V12Al3Sb (Pmmm) / r²SCAN / average volume per atom: 14.1 Å³ per atom
BaPt2Ge2 (I4/mmm, tetragonal) / r²SCAN / L* value: 82 / CIE a*: 0.00 / colour coordinate b*: 13 / C*ab: 13
triclinic CaGe2O5(10-1)/hafnium oxide (100) (Pca2_1) heterointerface / r2SCAN+rVV10 with HSE06 band edges / Ev(CaGe2O5) - Ev(HfO2): -0.24 eV / Ec(CaGe2O5) - Ec(HfO2): -1.61 eV
ZrNbSb (I4/mmm, tetragonal) / r²SCAN / minimum Nb–Nb interatomic distance: 2.91 Å / nearest-neighbour Nb–Sb distance: 2.92 Å / nearest-neighbour Zr–Sb distance: 2.94 Å
Ca2Ir2In3Ga (Cm, monoclinic) / r²SCAN / electric field gradient Vzz at Ga: 8.02 ×10²¹ V/m² / asymmetry parameter of the electric field gradient at Ga: 0.01 / magnitude of CQ(Ga): 33.2 MHz / max. NQR freq. (Ga): 16.6 MHz
Mn3Ga (Pmm2) / DFT-LDA / N(E) within ~0.2 eV of EF: 1.458 states/eV per atom / mean Fermi speed: 1.513 10⁵ m/s / spin polarisation near the Fermi level: 10.67 % / largest local magnetic moment (spin contribution): 2.869 Bohr magnetons; vs measured: Mn3Ga (D0_22, I4/mmm): ordered moment 3.29 μB (for Mn, 2b site, total magnitude, tilted 21 deg from c-axis, neutron diffraction)
In0.8125Ga0.1875As/In0.125Al0.875As0.6875Sb0.3125 heterojunction on a (001) InP substrate / HSE06 with spin–orbit coupling / Ec(In0.125Al0.875As0.6875Sb0.3125) - Ec(In0.8125Ga0.1875As): 0.993 eV / Ev(In0.8125Ga0.1875As) - Ev(In0.125Al0.875As0.6875Sb0.3125): 0.169 eV / theoretical bandgap of In0.8125Ga0.1875As: 0.421 eV / theoretical bandgap of In0.125Al0.875As0.6875Sb0.3125: 1.58 eV
Mg4Se3S (Pm-3m, cubic) / r²SCAN / averaged LO-phonon energy ELO: 38 meV
Sr2GaBiSb (Pmmn, orthorhombic) / r2SCAN+rVV10 / absorptive part of the interband relative permittivity at 0.5 eV: 4.6 / absorptive part of the interband relative permittivity at 0.75 eV: 3.1 / absorptive part of the interband relative permittivity at 1 eV: 1.7 / absorptive part of the interband relative permittivity at 1.25 eV: 2.5 / absorptive part of the interband relative permittivity at 1.5 eV: 9.4 / absorptive part of the interband relative permittivity at 2 eV: 11
Ba6SbSe4 (Cmcm, orthorhombic), Sb 3d core level, reference: antimony, in space group 166 / r²SCAN / binding energy relative to the Fermi level: 527.08 eV / ΔBE: -1.12 eV / initial-state CLS: -1.51 eV / core-level shift due to final-state effects: 0.40 eV
LuB2C2 (P4/mbm, tetragonal) / r²SCAN / modulus of elasticity in shear: 128 GPa / Young's modulus E: 314 GPa
AgCd (P4/mmm, tetragonal) / r²SCAN / mass density: 9.773 g/cm³ / mean nearest-neighbour distance: 2.943 Å / unit-cell edge length a: 3.068 Å / length of lattice vector c: 3.975 Å / average distance from the Ag site to its 12 nearest neighbors: 2.984 Å
HfCo4Cu (F-43m, cubic) / r²SCAN / electric field gradient Vzz at Hf: 0.00 ×10²¹ V/m² / electric field gradient Vzz at Co: -3.75 ×10²¹ V/m² / asymmetry parameter of the electric field gradient at Co: 0.00 / magnitude of CQ(Co): 38.0 MHz / max. NQR freq. (Co): 8.15 MHz / electric field gradient Vzz at Cu: 0.00 ×10²¹ V/m²
ScMgCo4B4 (P4/mmm, tetragonal) / r²SCAN / g(EF): 0.45 per eV per atom
NbMn2P12 (C2/c, monoclinic) / r²SCAN / incompressibility: 140 GPa
HgCd2O3 (Imm2) / r²SCAN / Hg 5d electron count per atom (filled states): 9.9 / occupied Hg 5d band center relative to the Fermi level: -5.16 eV / Cd 4d electron count per atom (filled states): 9.9 / occupied Cd 4d band center relative to the Fermi level: -6.71 eV / O 2p electron count per atom (filled states): 5.3 / occupied O 2p band center relative to the Fermi level: -2.27 eV
InGeSiP (Pmc2_1, orthorhombic) / r2SCAN+rVV10 / total magnetic moment per atom: 0.00 Bohr magnetons per atom
K3Zn2HF6 (I4/mmm, tetragonal) / r²SCAN / K 3p electron count per atom (filled states): 6.0 / band center ε_3p − E_VBM of occupied K states: -11.81 eV / Zn 3d electron count per atom (filled states): 10 / band center ε_3d − E_VBM of occupied Zn states: -4.44 eV / H 1s electron count per atom (filled states): 1.6 / band center ε_1s − E_VBM of occupied H states: -2.46 eV
Sc2Se3 (P-3m1, trigonal) / rev-vdW-DF2 / lowest optical phonon frequency at Γ (imaginary shown as negative): 62.41 1/cm
NbRh3Al2 (P4/mmm, tetragonal) / r²SCAN / nearest-neighbour Rh–Al distance: 2.55 Å / nearest-neighbour Nb–Rh distance: 2.81 Å
V2C18SbTe3 (P-3m1, trigonal), double counting: fixed, bands: pbesol, kelvin: 600 / PBEsol+DMFT at 600 K with a fixed double counting, paramagnetic / energy gap from paramagnetic DMFT: 0.0 eV / mass renormalisation factor within DMFT: 1.91 / electronic specific heat coefficient γ per formula unit from dynamical mean-field theory: 40.4 mJ/(mol K²) / DMFT long-time local moment along one axis in the paramagnetic state, maximum over sites: 1.32 Bohr magnetons / maximum DMFT instantaneous local moment √⟨m_z²⟩: 2.23 Bohr magnetons
Mg2Er/gallium nitride (0001) contact / r2SCAN with HSE06 band edges (remark: this method failed its lab check; 4f levels left out) / n-type SBH: 0.53 eV / p-type SBH: 2.62 eV
BaMnN3 (Cmcm, orthorhombic) / r²SCAN / magnitude of CQ(Mn): 26.7 MHz / max. NQR freq. (Mn): 8.01 MHz
CaFe2Si2 (I4/mmm), Si 2p core level, reference: silicon, in space group 227 / r²SCAN / binding energy relative to the Fermi level: 98.18 eV / ΔBE: -0.61 eV / initial-state CLS: -0.23 eV / core-level shift due to final-state effects: -0.37 eV